Calculated properties

LaSe2 in P4/nmm (element: La) was studied in r2SCAN+rVV10, where its field gradient Vzz at La equals -1.85 10²¹ V/m², its asymmetry η of the gradient at La equals 0.00, its quadrupole coupling of ¹³⁹La equals 9.22 MHz and its frequency of ¹³⁹La's highest NQR line equals 1.97 MHz.